crystal  space group  method  result
Sr2WMoO8  I-4  DFT (r2SCAN)  cell volume 351.5 Å³; number of formula units Z 2
In3Ga2P3Sb2  R3m  PET-OMat-S+D3(BJ) (machine-learned potential)  cell volume (hexagonal axes) 800.8 Å³; number of formula units Z 3
Mn2FeIrP2  Pmc2_1  DFT (r2SCAN)  unit cell volume (Z = 2) 154.6 Å³
NaTaKr2F6  Fm-3m  r²SCAN+rVV10  cell volume V 704.4 Å³; number of formula units Z 4
Ag3Sb  Pmm2  PET-MAD-S 1.6 (machine-learned potential)  cell volume V 79.22 Å³; number of atoms in the cell 4
KNaPo  P4/nmm  PET-MAD-S 1.6 (machine-learned potential)  volume of the conventional unit cell 220.1 Å³; number of formula units Z 2; volume per atom 36.68 Å³
Ir2MgAl  P4/mmm  DFT-PBEsol  unit cell volume 55.75 Å³; number of atoms in the cell 4
Tl2AsCl5  I4mm  r²SCAN+rVV10  unit cell volume (16 atoms) 453.0 Å³
CsKBrI  R3m  MS2  unit-cell volume (hexagonal axes, 12 atoms) 559.5 Å³
MoFePt2  P4/mmm  mBEEF  cell volume V 56.36 Å³; number of atoms in the cell 4
TaW3B4  Pmm2  DFT (r2SCAN)  cell volume V 84.40 Å³; number of formula units Z 1
CaRh2In  P4/mmm  DFT (r2SCAN)  unit-cell volume (Z = 1) 70.04 Å³; volume per atom 17.51 Å³
Co3IrGeSi3  R3  rev-vdW-DF2  cell volume (hexagonal axes) 285.6 Å³; number of formula units Z 3
Mg4Pt2Ag  I4/mmm  DFT (r2SCAN)  volume of the conventional unit cell 236.9 Å³; number of formula units Z 2; volume per atom 16.92 Å³
Rb2NaRhI6  P-3m1  DFT (r2SCAN)  unit cell volume (10 atoms) 423.8 Å³; volume per atom 42.38 Å³
Ag2SnF8  C2/m  r²SCAN+rVV10  unit cell volume 299.6 Å³; number of formula units Z 2
Mg2ZrRh4In  P4/mmm  rVV10  volume of the conventional unit cell (8 atoms) 132.4 Å³
MoCoSi  F-43m  optB88-vdW  conventional cell volume 172.1 Å³; number of atoms in the cell 12
AgAl7  C2/m  PET-OMat-S (machine-learned potential)  unit-cell volume (Z = 2) 266.6 Å³; volume per atom 16.66 Å³
Cs6NaPb5Br18  P-1  r²SCAN+rVV10  conventional cell volume (Z = 2) 2293 Å³; volume per atom 38.22 Å³
KZnScTe3  Cmcm  hybrid DFT (HSE06)  cell volume (24 atoms) 762.2 Å³
Hf3TiCN3  P4mm  PET-OMAD-S (machine-learned potential)  volume of the conventional unit cell 89.21 Å³; number of atoms in the cell 8; volume per atom 11.15 Å³
Pt6CdAg3  Pm  HSE12s  conventional cell volume (Z = 1) 159.5 Å³
Zr2AuAl3  R-3m  PET-OMat-S (machine-learned potential)  unit cell volume (hexagonal axes, 18 atoms) 321.3 Å³
InGeTe3  P2_1/m  DFT-PBEsol  cell volume V (10 atoms) 298.8 Å³; volume per atom 29.88 Å³
SiSe (silicon monoselenide)  Fm-3m  r²SCAN+rVV10  volume of the conventional unit cell 159.5 Å³; number of formula units Z 4
Al5PAs2Sb2  R3m  DFT-PBEsol  unit-cell volume (hexagonal axes, 30 atoms) 742.3 Å³
CeRh2Al5  Immm  DFT-PBE  conventional cell volume 288.5 Å³; number of atoms in the cell 16
CaPbSn2O6  P4/mmm  DFT (r2SCAN)  volume of the unit cell (Z = 1) 133.0 Å³
Ga3NPBi  P1  DFT-PBEsol  cell volume V (Z = 1) 117.1 Å³
AlGa3N4  Amm2  DFT (LDA)  volume of the unit cell 181.3 Å³; number of atoms in the cell 16
CeRhAs  Pnma  DFT (r2SCAN)  unit cell volume (12 atoms) 242.3 Å³; volume per atom 20.19 Å³